Calculated properties

r²SCAN predicts that La5Rh3Ga2 (I213) has a hull distance of 0.0 meV/atom, an E_coh per atom of 4.93 eV per atom, a density of states at the Fermi level of 1.08 per eV per atom, a Sommerfeld parameter γ from the bare DOS at E_F of 25.4 mJ/(mol K²) and a D_calc of 7.65 g/cm3.
r²SCAN gives CaZrRh4 (F-43m) a hull distance of 91 meV/atom, an E_coh per atom of 5.47 eV per atom, a density of states at the Fermi level of 0.52 per eV per atom, a Sommerfeld parameter γ from the bare DOS at E_F of 7.38 mJ/(mol K²) and a D_calc of 8.94 g/cm3.
r²SCAN predicts that Ti2Ge (Pnma) has a hull distance of 68 meV/atom, an E_coh per atom of 5.02 eV per atom, a density of states at the Fermi level of 0.63 per eV per atom, a Sommerfeld parameter γ from the bare DOS at E_F of 4.47 mJ/(mol K²) and a D_calc of 5.86 g/cm3.
r²SCAN gives MoPd6Ag (P4/mmm) a hull distance of 8 meV/atom, an E_coh per atom of 4.22 eV per atom, a density of states at the Fermi level of 0.55 per eV per atom, a Sommerfeld parameter γ from the bare DOS at E_F of 10.40 mJ/(mol K²) and a D_calc of 11.55 g/cm3.